Computed values

ordered LiTlSe0.5S1.5 [No. 5] / DFT-HSE06 / calculated direct gap Eg^dir 1.96 eV / calculated E_gap with SO coupling 1.93 eV / calculated minimum direct band gap with spin-orbit coupling 1.93 eV
Cs3WO3N [P212121] / DFT-HSE06 / calculated direct gap Eg^dir 4.34 eV
thallium arsenic selenide [No. 160] / r²SCAN+rVV10 / calculated direct gap Eg^dir 0.74 eV / calculated E_gap with SO coupling 0.66 eV; vs measured: band gap 1.3 eV
Ba2CuO3 [Immm] / rev-vdW-DF2 / calculated direct gap Eg^dir 0.26 eV
La6Sc4Al5BO24 [No. 120] / DFT-HSE06 / calculated direct gap Eg^dir 4.75 eV / calculated E_gap with SO coupling 4.74 eV / mass per unit volume 5.11 g/cc / E_compound − E_competing phases 52 meV atom⁻¹
magnesium sulphide [No. 136] / DFT-HSE06 / calculated direct gap Eg^dir 4.49 eV
colquiriite-type LiCaCrF6 / DFT-HSE06 / calculated direct gap Eg^dir 6.06 eV
barium hexafluorostannate [No. 148] / GW (G0W0@r²SCAN) / calculated direct gap Eg^dir 10.07 eV / quasiparticle weight at the valence band maximum 0.80 / quasi-particle pole strength at the conduction band bottom 0.87 / calculated E_gap with SO coupling 10.06 eV / calculated minimum direct band gap with spin-orbit coupling 10.07 eV
C4H9NO2 [No. 15] / r²SCAN+rVV10 / calculated direct gap Eg^dir 5.51 eV
C12H11F3N6 [No. 2] / DFT-HSE06 / calculated direct gap Eg^dir 4.75 eV / calculated E_gap with SO coupling 4.75 eV
K2Cu2GeBr6 [No. 12] / r²SCAN+rVV10 / calculated direct gap Eg^dir 1.74 eV
ordered NaSn0.5Ge0.5P [No. 156] / DFT-HSE06 / calculated direct gap Eg^dir 1.57 eV / calculated E_gap with SO coupling 1.02 eV / calculated minimum direct band gap with spin-orbit coupling 1.56 eV